First-principles data

La2SnO2Se3 in Pnma
functional: DFT (r2SCAN)
first-neighbor distance r(La–O): 2.42 Å
first-neighbor distance r(Sn–Se): 2.50 Å

Ga2Ni9W in #123
functional: DFT (r2SCAN)
first-neighbor distance r(Ni–Ga): 2.47 Å
nearest-neighbour Ni–Ni distance: 2.50 Å
first-neighbor distance r(W–Ni): 2.50 Å

V4Co5 in I4/mmm
functional: DFT (r2SCAN)
first-neighbor distance r(V–Co): 2.37 Å
nearest-neighbour Co–Co distance: 2.44 Å

RbCuRhCl6 in C2
functional: r2SCAN+U+rVV10
first-neighbor distance r(Cu–Cl): 2.33 Å
first-neighbor distance r(Rh–Cl): 2.33 Å
first-neighbor distance r(Rb–Cl): 3.22 Å

NiY2 in #62
functional: DFT (r2SCAN)
first-neighbor distance r(Y–Ni): 2.64 Å

CoPSc2 in #11
functional: DFT (r2SCAN)
first-neighbor distance r(Co–P): 2.34 Å
first-neighbor distance r(Sc–Co): 2.60 Å

As2CeMnO8 in #119
functional: r2SCAN+U
first-neighbor distance r(As–O): 1.68 Å
first-neighbor distance r(Mn–O): 2.27 Å
first-neighbor distance r(Ce–O): 2.28 Å

CrMg30O32Zn in #123
functional: r2SCAN+U
first-neighbor distance r(Mg–O): 2.03 Å
first-neighbor distance r(Cr–O): 2.07 Å
first-neighbor distance r(Zn–O): 2.12 Å